C in place of N at the interface of Pd(001) on GaN(0001), 1.42×10¹⁴ per cm²
functional: DFT-r2SCAN
remark: a lone dopant may differ; an idealized interface; this method failed its lab check on Si and Ge
substitutional impurity energy on the nitrogen site in the bulk region of GaN, referenced to the principal interface site: 1.07 eV
relative energy (N-site substitution in the 6th GaN atomic layer vs. main interfacial site): 0.94 eV
ΔE vs. main interface site (N site, GaN atomic layer 4): 0.71 eV
site energy when replacing nitrogen in the second atomic layer of GaN, with the main interface site taken as zero: 0.00 eV

substitutional Pb on the Ge site at the GaAs/Ge(001) interface, 1.55×10¹⁴ per cm²
functional: DFT-HSE06
relative energy when substituting for Ge in the bulk-like region of Ge (main interface site = 0): 0.21 eV
energy on the substitutional site in the first atomic layer of Ge relative to the main interface site: 0.00 eV

substitutional Mo on the Co site at the CoSi2(110)/Si(110) interface, 1.59×10¹⁴ per cm²
functional: DFT-HSE06
remark: another sort of site lies lower; the contact is strongly strained; an idealized interface; the same calculation in r2SCAN failed its lab check
relative energy E_rel at the cobalt site in the 1st atomic plane of CoSi2 (main interface site taken as zero): 0.00 eV
E(interstitial at interface) − E(main interface site): -0.78 eV
substitutional impurity energy on the cobalt site in the bulk region of CoSi2, referenced to the principal interface site: 0.08 eV

Cl as an interstitial at the interface of In0.5Al0.5P on In0.5Ga0.5P(001), 1.55×10¹⁴ per cm²
functional: DFT-HSE06
energy of an interstitial in bulk In0.5Ga0.5P relative to the main interface site: 0.18 eV
E(interstitial at interface) − E(main interface site): 0.00 eV
energy of an interstitial in bulk In0.5Al0.5P relative to the main interface site: 0.04 eV

Si0.5Ge0.5 on Ge(001) with a substitutional Pb impurity (Ge or Si site) at the interface, 1.55×10¹⁴ per cm²
functional: DFT-r2SCAN
remark: the alloy is an ordered stand-in
relative energy when substituting for Ge in the bulk-like region of Ge (main interface site = 0): 0.02 eV
relative energy ΔE (Ge site, Ge atomic layer 6, main interface site = 0): 0.02 eV
energy change on moving the impurity from the main interface site to a substitutional site in the third atomic layer of Ge: 0.01 eV
dopant energy on the Ge lattice site in the second Ge atomic layer from the interface, relative to the primary interface site: 0.00 eV
energy on the substitutional site in the first atomic layer of Ge relative to the main interface site: 0.03 eV
relative energy E_rel at the germanium site in the 1st atomic plane of Si0.5Ge0.5 (main interface site taken as zero): 0.02 eV

B segregated at the SiO2/Si(001) interface on the Si site, abrupt interface model, 1.69×10¹⁴ per cm²
functional: DFT-r2SCAN
remark: energies inside the insulator are largely the cost of charging the slab; an idealized interface; this method failed its lab check
relative energy when substituting for Si in the bulk-like region of Si (main interface site = 0): 0.29 eV
relative energy ΔE (Si site, Si atomic layer 6, main interface site = 0): 0.26 eV
energy change on moving the impurity from the main interface site to a substitutional site in the third atomic layer of Si: 0.24 eV
dopant energy on the Si lattice site in the second Si atomic layer from the interface, relative to the primary interface site: 0.00 eV
energy on the substitutional site in the first atomic layer of Si relative to the main interface site: 0.88 eV
substitutional impurity energy on the silicon site in the bulk region of SiO2, referenced to the principal interface site: 3.23 eV

Al_Si at the NiSi(001)/Si(001) interface, 1.12×10¹⁴ per cm²
functional: DFT-HSE06
remark: the contact is strongly strained; this method puts another site lower; an idealized interface; the same calculation in r2SCAN failed its lab check
relative energy when substituting for Si in the bulk-like region of Si (main interface site = 0): 1.69 eV
energy change on moving the impurity from the main interface site to a substitutional site in the third atomic layer of Si: 1.04 eV
site energy when replacing silicon in the second atomic layer of NiSi, with the main interface site taken as zero: -0.13 eV
substitutional impurity energy on the silicon site in the bulk region of NiSi, referenced to the principal interface site: 0.13 eV

Ga in place of Si at the interface of Al(001) on Si(001), 1.69×10¹⁴ per cm²
functional: DFT-HSE06
remark: another sort of site lies lower; the contact is strongly strained; an idealized interface; the same calculation in r2SCAN failed its lab check
relative energy when substituting for Si in the bulk-like region of Si (main interface site = 0): 0.88 eV
energy change on moving the impurity from the main interface site to a substitutional site in the third atomic layer of Si: 0.53 eV
energy on the substitutional site in the first atomic layer of Si relative to the main interface site: 0.00 eV
energy on the substitutional site in the first atomic layer of Al relative to the main interface site: -0.33 eV

Te_Si at the NiSi(001)/Si(001) interface, 1.12×10¹⁴ per cm²
functional: DFT-HSE06
remark: a nearly equal site gives another shift; the contact is strongly strained; an idealized interface; the same calculation in r2SCAN failed its lab check
relative energy when substituting for Si in the bulk-like region of Si (main interface site = 0): 2.49 eV
energy change on moving the impurity from the main interface site to a substitutional site in the third atomic layer of Si: 0.66 eV
dopant energy on the Si lattice site in the second Si atomic layer from the interface, relative to the primary interface site: 0.02 eV
energy on the substitutional site in the first atomic layer of Si relative to the main interface site: 0.00 eV
substitutional impurity energy on the silicon site in the bulk region of NiSi, referenced to the principal interface site: 2.21 eV

B_Si at the 7-fold CoSi2/Si(001) interface, 1.69×10¹⁴ per cm²
functional: DFT-r2SCAN
remark: another sort of site lies lower; the contact is strongly strained; an idealized interface; this method failed its lab check
relative energy when substituting for Si in the bulk-like region of Si (main interface site = 0): 0.32 eV
energy at the substitutional site in the seventh Si atomic layer relative to the main interface site: 0.21 eV
energy change on moving the impurity from the main interface site to a substitutional site in the third atomic layer of Si: 0.01 eV
dopant energy on the Si lattice site in the second Si atomic layer from the interface, relative to the primary interface site: 0.00 eV
energy on the substitutional site in the first atomic layer of Si relative to the main interface site: 0.12 eV
energy to move the dopant from the main interface site to the Co site in the third atomic layer of CoSi2: -0.47 eV